crystal, space group, case, theory, result
FeHf2N, P63/mmc, -, DFT (r2SCAN), D_calc 12.22 g/cm³; mean distance to the closest neighbouring atom 2.381 Å; unit cell dimension a 3.158 Å; lattice parameter c 13.44 Å; mean Fe-site bond distance (CN = 12) 2.934 Å
InScSe3, Cmc21, -, HSE06+SOC, ni at 600 K 3.2e+14 cm⁻³; ni at 900 K 3.9e+16 cm⁻³
NaLiNpSe3, P21/m, -, r²SCAN+rVV10, magnetic moment 0.00 μB per atom
Ga2SrTe4, Cccm, "La replacing Sr, 16.7% La substitution", DFT (r2SCAN), unit cell dimension a 6.780 Å; b-axis lattice constant 11.72 Å; lattice parameter c 11.78 Å; mean distance between the dopant and its 8 nearest neighbours 3.413 Å; volume change per atom -1.027 %